{"formula": "rock-salt PbSe", "sg": "Fm-3m", "xc": "SCAN", "unit cell volume (8 atoms) [Å³]": 232.6, "volume per atom [Å³]": 29.07}
{"formula": "tetragonal Ca4MgAg", "sg": "P4/mmm", "xc": "AM05", "unit cell volume (6 atoms) [Å³]": 192.1, "volume per atom [Å³]": 32.01}
{"formula": "Pt4Cd3Al", "sg": "I4/mmm", "xc": "MACE-MPA-0 (machine-learned potential)", "unit cell volume (Z = 2) [Å³]": 268.7}
{"formula": "ScIn2N3", "sg": "Immm", "xc": "DFT (PBEsol)", "unit cell volume (Z = 2) [Å³]": 145.8, "volume per atom [Å³]": 12.15}